| formula | space group | system | method | remark | result | measured |
|---|---|---|---|---|---|---|
| triclinic SrLa5F17 | P1, no. 1 | conduction-band electrons | r2SCAN + spin-orbit coupling | The electrons are so heavy that they may hop rather than move in bands, which the calculation assumes | thermopower S with 1e+18 carriers/cm³ at 300 K -836 μV/K; thermopower S with 1e+19 carriers/cm³ at 300 K -638 μV/K; thermopower S with 1e+20 carriers/cm³ at 300 K -440 μV/K; thermopower S with 1e+21 carriers/cm³ at 300 K -242 μV/K | - |
| (0001)-oriented hexagonal Ag48In15P surface | P-6m2, no. 187 | slab: large | the study of adsorption in BEEF-vdW (on RPBE's structures) | - | BEEF-vdW ensemble spread of the H* binding energy 0.24 eV; BEEF-vdW ensemble spread of the Cl* binding energy 0.17 eV; BEEF-vdW ensemble standard deviation of E_ads(H) − E_ads(Cl) 0.20 eV | - |
| orthorhombic GeO2 (germania) | Pbcn, no. 60 | (011) facet | r2SCAN meta-GGA | - | surface formation energy 1.38 J/m^2 | - |
| tetragonal BaMgAsBr | P4/nmm, no. 129 | - | vdW-DF | - | lowest zone-center optical phonon frequency (negative if imaginary) 47.96 cm-1 | - |
| orthorhombic Al10Si2O19 | Cmc21, no. 36 | - | r2SCAN shifted to the HSE06 gap | - | real part of the refractive index for E ∥ a at 589 nm 1.62; b-axis refractive index at 589 nm 1.62; nc(589 nm) 1.63 | - |
| AlB2-type ZrB2 | P6/mmm | - | r2SCAN meta-GGA | - | modulus of rigidity (G) 238 GPa; Young's modulus 538 GPa; Poisson's ratio (μ) 0.13; density 6.07 g/cm³; bulk modulus −V(∂P/∂V) 243 GPa; AU 0.15 | shear modulus = 221 GPa, Young's modulus = 503 GPa (297 K), Poisson's ratio = 0.144 (AlB2 type), density = 6.1 g/cm³ (theoretical density), bulk modulus = 215 GPa (AlB2 type) |
| tetragonal MoRh2Cu | I4/mmm, no. 139 | - | r2SCAN meta-GGA | - | Vzz(Mo) -0.35 ×10²¹ V/m²; asymmetry parameter of the electric field gradient at Mo 0.00; Mo NQCC (absolute value) 0.188 MHz; highest pure quadrupole resonance frequency of molybdenum 0.056 MHz; Vzz(Rh) 0.95 ×10²¹ V/m²; asymmetry parameter of the electric field gradient at Rh 0.00 | - |
| orthorhombic Ca3C3Br2 | Cmcm, no. 63 | - | r2SCAN meta-GGA | - | hole mass along the a-axis 0.76 m0; hole mass parallel to the c-axis 5.4 m0; hole eff. mass (b direction) 9.1 m0 | - |
| orthorhombic Ca5Sn4 | Pnma, no. 62 | - | r2SCAN meta-GGA | - | magnetic moment 0.03 μB/atom | - |
| 21R-silicon carbide | - | external pressure of 4 GPa | revTPSS | - | me* 0.48 m0 | SiC (α, wurtzite, P63mc) at ambient pressure: electron mass = 0.6 m_e |
| monoclinic LaB5O9 (lanthanum pentaborate) | P21/c, no. 14 | at a temperature of 300 K | r2SCAN meta-GGA | - | frequency below which phonons contribute 50% of κL in 100 nm grains 78 cm-1; frequency below which phonons contribute 90% of κL in 100 nm grains 458 cm-1 | - |
| NiGeSe3 | C2/m | - | r2SCAN+rVV10 | - | average Bader charge of Ni 0.41 e; average Bader charge of Ge 0.97 e; average Bader charge of Se -0.46 e | - |
| rhombohedral Sc4NiCu2Al | R-3m, no. 166 | - | r2SCAN meta-GGA | - | interband imaginary permittivity ε″ at 3 eV 11; interband imaginary permittivity ε″ at 5 eV 8.6 | - |
| monoclinic BaSr3AsSe2I | Pm, no. 6 | - | DFT (PBEsol) | - | me* 0.35 m0 | - |
| monoclinic CaNi3ZnAl | P2/m, no. 10 | under uniaxial strain of -1% in the [100] direction | r2SCAN meta-GGA | - | d_max from Zn to its first coordination shell 2.597 Å; average Poisson strain 0.290 % | - |
| tetragonal K2MnGeTe4 | I-42m, no. 121 | - | r2SCAN+rVV10 | - | Vzz(K) 1.83 ×10²¹ V/m²; asymmetry parameter of the electric field gradient at K 0.25; K NQCC (absolute value) 2.66 MHz; highest pure quadrupole resonance frequency of potassium 1.35 MHz; Vzz(Mn) -1.79 ×10²¹ V/m²; asymmetry parameter of the electric field gradient at Mn 0.00 | - |